Computed values

Ni3Si2 in Pnma by r²SCAN -> ħω_p (intraband, unscreened) 4.08 eV, minimum unscreened plasma energy over polarizations 3.08 eV, lowest plasmon energy ħω_pl 19.54 eV, plasmonic quality factor −ε_1/ε_2 at 633 nm 0.33, solar absorptance of an opaque sample 40 %, T_lum (film thickness 10 nm) 35 %